Calculated properties

Q: What does HSE06 give for CaZnF4 (#141)?
A: The electronic dielectric constant is 2.02, the refr. index is 1.42, the birefringence Δn is 0.035, the normal-incidence reflectivity from ε_∞ is 0.030 and the electronic polarizability α_e is 5.32 Å³ per formula unit.
As measured, CaZnF4 (I41/a) has a refractive index of 1.455 (at 589 nm, least principal value).

Q: What does HSE06 give for Rh(SO4)F (#2)?
A: The electronic dielectric constant is 3.72, the refr. index is 1.93, the birefringence Δn is 0.100, the normal-incidence reflectivity from ε_∞ is 0.100 and the electronic polarizability α_e is 9.28 Å³ per formula unit.

Q: What does HSE06 give for La3OsO7 (#63)?
A: The electronic dielectric constant is 4.88, the refr. index is 2.21, the birefringence Δn is 0.105, the normal-incidence reflectivity from ε_∞ is 0.142 and the electronic polarizability α_e is 21.6 Å³ per formula unit.

Task: estimate the HSE06 result for Ba3LaIrO6 (#167).
Answer: electronic dielectric constant 4.42, refr. index 2.10, birefringence Δn 0.140, normal-incidence reflectivity from ε_∞ 0.126 and electronic polarizability α_e 23.6 Å³ per formula unit

Task: estimate the HSE06 result for Li5NbO5 (#12).
Answer: electronic dielectric constant 3.43, refr. index 1.85, birefringence Δn 0.082, normal-incidence reflectivity from ε_∞ 0.089 and electronic polarizability α_e 11.3 Å³ per formula unit

Task: estimate the HSE06 result for alpha-CsSO2F.
Answer: electronic dielectric constant 2.25, refr. index 1.50, birefringence Δn 0.055, normal-incidence reflectivity from ε_∞ 0.040 and electronic polarizability α_e 7.41 Å³ per formula unit

Q: What does HSE06 give for defect chalcopyrite ZnGa2Se4 (I-4)?
A: The electronic dielectric constant is 6.45, the refr. index is 2.54, the birefringence Δn is 0.031, the normal-incidence reflectivity from ε_∞ is 0.189 and the electronic polarizability α_e is 26.1 Å³ per formula unit.

Q: What does r2SCAN and r2SCAN+rVV10 give for Ba(NH3)2(BH4)2 (#30) (remark: has imaginary modes)?
A: The electronic dielectric constant is 2.49, the refr. index is 1.58, the birefringence Δn is 0.009, the normal-incidence reflectivity from ε_∞ is 0.050, the electronic polarizability α_e is 14.4 Å³ per formula unit and the maximum polar LO phonon wavenumber is 3544 cm⁻¹.